First-principles data

MgSr2N6C6O6 [R-3, No. 148] by DFT-PBEsol -> unit cell volume (hexagonal axes) 662.4 Å³, number of formula units Z 3
NiAs-type NiBi [P63/mmc] by DFT-PBEsol -> unit cell volume (Z = 2) 75.44 Å³
magnesite (MgCO3) [R-3c] by r²SCAN+rVV10 -> unit cell volume (hexagonal axes) 275.4 Å³, number of atoms in the cell 30, volume per atom 9.180 Å³
Al3Ni2U [P6/mmm, No. 191] by rMS-RPBEl (remark: not the ground state) -> unit cell volume (6 atoms) 92.60 Å³
Y2CaSbN [P4/mmm, No. 123] by DFT-r2SCAN -> unit cell volume (5 atoms) 110.0 Å³
K2SrMgP2 [P-4m2] by DFT-PBEsol -> unit cell volume 176.2 Å³, number of formula units Z 1
vanadium(IV) oxide(B) [C2/m, No. 12] by r²SCANh -> unit cell volume 270.2 Å³, number of formula units Z 8
CsCuF6 [R-3m] by DFT-r2SCAN -> unit cell volume (hexagonal axes, 24 atoms) 411.8 Å³, volume per atom 17.16 Å³
ScTiIr [P-62m] by r²SCAN+SOC -> unit cell volume 162.4 Å³, number of formula units Z 3
MnFe3B4 [C2/m] by DFT-r2SCAN -> unit cell volume (Z = 4) 261.5 Å³
FeHf(BO3)2 [P-1] by DFT-PBE -> unit cell volume 102.8 Å³, number of formula units Z 1
MnNbSi [P-62m, No. 189] by DFT-PBE -> unit cell volume (Z = 3) 125.7 Å³
YLuN2 [R-3m, No. 166] by DFT-r2SCAN -> unit cell volume (hexagonal axes, Z = 3) 167.6 Å³
Ba6SnO8 [Fm-3m] by DFT-HSE06 -> unit cell volume 1242 Å³, number of formula units Z 4
Al4CuIr [C2/m, No. 12] by optB88-vdW -> unit cell volume (12 atoms) 175.0 Å³, volume per atom 14.59 Å³
Co2Rh2Mo3Ta [Fmm2, No. 42] by DFT-r2SCAN -> unit cell volume 445.2 Å³, number of formula units Z 4
ZnMgBa2As2F2 [P-4m2, No. 115] by DFT-r2SCAN -> unit cell volume 178.1 Å³, number of atoms in the cell 8
SrMg4In8 [I4/mmm] by DFT-r2SCAN -> unit cell volume 656.0 Å³, number of atoms in the cell 26, volume per atom 25.23 Å³
CdCaI4 [C2/m, No. 12] by PET-OMAD-S+D3(BJ) (machine-learned potential) -> unit cell volume (Z = 2) 408.4 Å³, volume per atom 34.03 Å³
SrSn2Si2 [P-3m1] by optB86b-vdW -> unit cell volume (Z = 1) 133.6 Å³, volume per atom 26.72 Å³
ScZnN [P6_3/mmc, No. 194] by DFT-r2SCAN -> unit cell volume (Z = 4) 162.0 Å³
Fe2Ge3Si [Fmm2] by DFT-PBEsol -> unit cell volume 321.4 Å³, number of formula units Z 4
MoKCs2BrCl5 [I4mm, No. 107] by DFT (LDA) -> unit cell volume (Z = 2) 572.6 Å³, volume per atom 28.63 Å³
La5As4Bi [I4/mmm, No. 139] by PET-OMat-S (machine-learned potential) -> unit cell volume 623.6 Å³, number of formula units Z 2, volume per atom 31.18 Å³